DFT results

Crystal  Method  High-frequency dielectric constant calculated with r2SCAN
zircon-type lanthanum orthovanadate  r2SCAN, on the structure from HSE06  3.88